DFT results

Crystal	Space group	Method	Remark	Bulk over shear modulus	Longitudinal sound speed [km/s]	Transverse sound speed [km/s]	Mean sound speed [km/s]	Debye temperature [K]	Minimum lattice thermal conductivity [W/(m K)]
Nb2MoO6	C2/m	r2SCAN+U	-	2.21	7.35	3.91	4.36	586	1.7
La3Zn2Ge2	Immm	DFT (r2SCAN)	metallic, and in good metals electrons carry most of the heat	1.58	4.31	2.52	2.80	283	0.60
SrNiPt2Ga4	R-3m	DFT (r2SCAN)	metallic, and in good metals electrons carry most of the heat	2.75	3.71	1.84	2.06	234	0.60
CaLaRh4Sn2	P-6m2	DFT (r2SCAN)	metallic, and in good metals electrons carry most of the heat	2.09	3.76	2.03	2.27	247	0.58
SrMgSi2	Pnma	DFT (r2SCAN)	metallic, and in good metals electrons carry most of the heat	1.26	6.17	3.84	4.23	444	0.96
Zr2Mn4Al3C3	C2/c	DFT (r2SCAN)	metallic, and in good metals electrons carry most of the heat	1.16	7.20	4.57	5.02	641	1.7
CrW3O12	P1	DFT (r2SCAN)	-	1.08	3.91	2.52	2.77	352	0.91
Sc12Co6Si	Im-3	DFT (r2SCAN)	metallic, and in good metals electrons carry most of the heat	1.89	5.63	3.14	3.49	393	0.95
AlSiPS	P3m1	r2SCAN+rVV10	-	1.63	5.42	3.14	3.49	374	0.85
silver sulphite (Ag2SO3)	P21/c	DFT (r2SCAN)	-	4.13	3.55	1.52	1.72	209	0.61
Ba4PtCu3	Pmm2	DFT (r2SCAN)	metallic, and in good metals electrons carry most of the heat	1.87	2.35	1.31	1.46	137	0.28
ScCo2B2	I4/mmm	DFT (r2SCAN)	metallic, and in good metals electrons carry most of the heat	1.33	7.81	4.79	5.29	729	2.1
SrPt4Au8	I4/mmm	DFT (r2SCAN)	metallic, and in good metals electrons carry most of the heat	4.23	3.30	1.40	1.58	178	0.48
Sr2HgO2Br2	C2/m	DFT (r2SCAN)	-	2.87	3.36	1.64	1.84	191	0.45
Pb4ScSb3O13	R3m	DFT (r2SCAN)	-	1.84	5.47	3.07	3.42	421	1.1
BaCuSb2	Cmcm	r2SCAN+rVV10	metallic, and in good metals electrons carry most of the heat	2.21	3.63	1.93	2.15	212	0.46